r2SCAN predicts that Dy₃FO₁₂Se₄ [P6₃mc] has an electron mass (in the ab plane) of 21 m_e and an electron mass (along c) of 5.0 m_e.

r2SCAN predicts that AuCm₃O₆ [P1̄] has an electron mass (at 5° from b) of 0.83 m_e, an electron mass (at 6° from a) of 2.5 m_e and an electron mass (at 2° from the normal to the ab plane) of 40 m_e.

r2SCAN+rVV10 gives AuK₅O₂Pd [P4/mmm] an electron mass (in the ab plane) of 0.48 m_e and an electron mass (along c) of 2.3 m_e.

r2SCAN+U gives Mn₄Nb₂O₉ [Cc] an electron mass (at 11° from a) of 7.0 m_e, an electron mass (along b) of 8.0 m_e and an electron mass (at 11° from the normal to the ab plane) of 16 m_e.

r2SCAN gives AsO₅Sb [P2₁2₁2₁] an electron mass (along a) of 0.40 m_e, an electron mass (along c) of 0.43 m_e and an electron mass (along b) of 0.48 m_e.

r2SCAN+rVV10 predicts that BiGe₃LiTe₅ [R3m] has an electron mass (in the ab plane) of 0.29 m_e and an electron mass (along c) of 1.5 m_e.

r2SCAN+rVV10 gives Bi₃S₆Sc [P2₁/m] an electron mass (at 11° from c) of 0.47 m_e, an electron mass (along b) of 0.61 m_e and an electron mass (at 11° from the normal to the bc plane) of 0.76 m_e.

r2SCAN+rVV10 predicts that AsBa₆I₃Rh₂ [C2/m] has an electron mass (at 5° from [101]) of 0.72 m_e, an electron mass (along b) of 2.7 m_e and an electron mass (at 10° from [10−1]) of 3.4 m_e.